Computed values

crystal & symmetry & theory & unit cell volume [Å³] & number of atoms in the cell & volume per atom [Å³] \\
\hline
CsSrH3 & Pm-3m & LAK & 115.7 & 5 & 23.15 \\